Calculated properties

Q: What does r2SCAN give for CaSn$_{5}$ intermetallic in Immm, No. 71?
A: The N(E$_{F}$) including spin-orbit coupling is 0.41 per eV per atom.

Q: What does r2SCAN give for the tantalum nitride Ta$_{8}$N in P4$_{2}$/mnm, No. 136?
A: The Ta 5d partial density of states at the Fermi level per eV per Ta atom is 0.71 and the N 2p partial density of states at the Fermi level per eV per N atom is 0.069.

Q: What does r2SCAN+U give for Cr2VO5 in Cm?
A: The density is 4.47 g/cm3 and the decomposition energy (negative if stable) is 231 meV/atom.

Task: estimate the r2SCAN result for ordered InP$_{0.75}$Sb$_{0.25}$ in I-42m, No. 121.
Answer: mean atomic volume 27.9 Å³ per atom

Q: What does r2SCAN+rVV10 give for the zirconium molybdenum oxide ZrMo$_{2}$O$_{8}$ in P-3m1, No. 164?
A: The calculated band gap E$_{g}$ is 3.61 eV.

Task: estimate the r2SCAN result for Fe15Pd in Pm-3m.
Answer: elastic modulus c$_{11}$ 232 GPa, elastic modulus c$_{12}$ 154 GPa and elastic modulus c$_{44}$ 95.2 GPa

Q: What does r2SCAN+rVV10 with HSE06 band edges give for orthorhombic Sr$_{2}$Nb$_{2}$O$_{7}$(010) on SiO$_{2}$(100) (P4$_{1}$2$_{1}$2)?
A: The valence band offset ΔE$_{v}$ (positive if lower in SiO$_{2}$) is 0.29 eV and the conduction band offset ΔE$_{c}$ (positive if lower in SiO$_{2}$) is -3.22 eV.

Q: What does r2SCAN+rVV10 give for Pm-3m BaZrO3(100) on Fd-3m Si(110), fit 2?
A: The work of separation (WoS) is 1.07 J m⁻², the shortest nearest-neighbor distance across the interface is 1.66 Å and the interface dipole barrier is -1.41 eV.